First-principles data

formula & space group & method & cell volume [Å³] & number of atoms in the cell \\
\hline
cesium cobalt phosphide CsCoP & P4/nmm, #129 & r2SCAN & 180.6 & 6 \\
MoRu2Al intermetallic & Fm-3m, #225 & PBE & 230.2 & 16 \\